Computed values

| crystal | space group | theory | result |
|---|---|---|---|
| HgCd2Te3 | Cmc21 | DFT (PBEsol) | conventional cell volume 822.8 Å³; number of formula units Z 4 |
| wakefieldite (VYO4) | - | DFT-LDA | volume of the unit cell (24 atoms) 306.0 Å³ |
| TiLi2N2 | I41/acd | r2SCAN meta-GGA | volume of the unit cell (Z = 32) 1728 Å³ |
| Hg3BeTe3S | R3m | r2SCAN meta-GGA | unit cell volume (hexagonal axes, 24 atoms) 705.7 Å³ |
| Ga2Ni2Ca | P4/nmm | PET-OMat-S (machine-learned potential) | volume of the unit cell 168.8 Å³; number of atoms in the cell 10; volume per atom 16.88 Å³ |
| Fe4GeAs3Te4 | P1 | r2SCAN meta-GGA | cell volume V (Z = 1) 216.7 Å³; volume per atom 18.06 Å³ |
| AgAuBr4 | C2/c | rev-vdW-DF2 | volume of the conventional unit cell 664.6 Å³; number of formula units Z 4; volume per atom 27.69 Å³ |
| PdNi2CoZr2Ge3 | Amm2 | HSE06 hybrid DFT | unit cell volume 263.1 Å³; number of formula units Z 2; volume per atom 14.61 Å³ |